{"compound": "orthorhombic La3AlO6", "space_group": "Cmc2_1", "method": "Slack's formula on r²SCAN's elastic constants", "κ_lat at 300 K from Slack's equation [W/(m K)]": 2.9}